First-principles data

Calculations on a SiC2N4(110)/Y2SiO5(20-1) stack with r²SCAN+rVV10 yield a work of separation of 0.81 J/m², a shortest distance across of 1.60 Å and an interface dipole of -0.01 eV. With r²SCAN+rVV10, we obtain for a Sr2Sn(001)/Si(100) stack a work of separation of 1.58 J/m², a shortest distance across of 2.70 Å and an interface dipole of -1.98 eV.